Simulation summary

compound & symmetry & theory & result \\
\hline
In₂GeCl₃I₃ & No. 160 & PET-OMat-S (machine-learned potential) & volume of the conventional unit cell (hexagonal axes, 27 atoms) 1011 Å³ \\
barium zinc sulfide (BaZnS₂) & No. 62 & r2SCAN+rVV10 & volume of the conventional unit cell (Z = 4) 390.9 Å³; volume per atom 24.43 Å³ \\
intermetallic Sr₂RhCu & No. 160 & r2SCAN+rVV10 & volume of the conventional unit cell (hexagonal axes, Z = 3) 366.7 Å³ \\
intermetallic Co₅CuSn₆ & No. 164 & MS2 & volume of the conventional unit cell (12 atoms) 199.8 Å³ \\